tetragonal SrZnSbF in #129 was studied in PET-OMAD-S (machine-learned potential), where its unit cell volume (8 atoms) equals 169.0 Å³ and its volume per atom equals 21.13 Å³.
TlCdF2Cl in P4mm was studied in LDA, where its unit cell volume equals 98.00 Å³, its number of atoms in the cell equals 5 and its volume per atom equals 19.60 Å³.
Within r²SCAN, V5PtC2 in Immm is found to have a unit cell volume of 182.8 Å³ and a number of formula units Z of 2.
tetragonal SrTe3 in #127 was studied in WC, where its unit cell volume (8 atoms) equals 248.7 Å³.
Within MEAM (force field), tetragonal MnNi4 in #87 is found to have a unit cell volume of 112.3 Å³, a number of formula units Z of 2 and a volume per atom of 11.23 Å³.
hexagonal MoCo3 in #187 was studied in r²SCAN (remark: doubtful), where its unit cell volume (4 atoms) equals 48.35 Å³.
Within r²SCAN, YMg2Ga in Cmcm is found to have a unit cell volume of 364.5 Å³ and a number of formula units Z of 4.
tetragonal Ca2SnPCl3 in #123 was studied in GGA-PBEsol, where its unit cell volume equals 182.5 Å³, its number of formula units Z equals 1 and its volume per atom equals 26.08 Å³.
rhombohedral MgBeZn2Te4 in #160 was studied in GGA-PBEsol, where its unit cell volume (hexagonal axes) equals 664.2 Å³, its number of atoms in the cell equals 24 and its volume per atom equals 27.67 Å³.
Within rigid-ion Morse (force field), monoclinic TiSiO4 in #3 is found to have a unit cell volume (18 atoms) of 279.8 Å³ and a volume per atom of 15.54 Å³.
Within r²SCAN, orthorhombic Ba3In2Sn3 in #63 is found to have a unit cell volume of 1123 Å³ and a number of atoms in the cell of 32.
monoclinic Lu2InSn3O6 in #12 was studied in HSE06, where its unit cell volume (Z = 2) equals 393.2 Å³.
Within r²SCAN, Rb2NaInF6 in I4/m (remark: doubtful) is found to have a unit cell volume (Z = 2) of 324.6 Å³.
Within PW91, monoclinic InCu7O4 in #10 is found to have a unit cell volume (Z = 1) of 172.9 Å³.
scheelite-type YVO4 was studied in r2SCAN+rVV10, where its unit cell volume equals 280.6 Å³ and its number of atoms in the cell equals 24.
Within r2SCAN+rVV10, tetragonal BaAu2Bi4 in #136 is found to have a unit cell volume of 411.9 Å³ and a number of atoms in the cell of 14.